DFT results

half-Heusler BiNiZr / the bands' velocities (r2SCAN, with PBEsol's spin-orbit correction) / plasma energy in r2SCAN, with any correction for spin-orbit coupling 4.09 eV
BiLa₂Te [#166], spin-orbit: if heavy / the bands' velocities (r2SCAN, with PBEsol's spin-orbit correction) / plasma energy in r2SCAN, with any correction for spin-orbit coupling 3.64 eV
Au₃Ca₂Y [#65] / the bands' velocities (r2SCAN, with PBEsol's spin-orbit correction) / plasma energy in r2SCAN, with any correction for spin-orbit coupling 4.83 eV
Ti2TaC2 [C2/c] / the bands' velocities (r2SCAN, with PBEsol's spin-orbit correction) / plasma energy in r2SCAN, with any correction for spin-orbit coupling 3.86 eV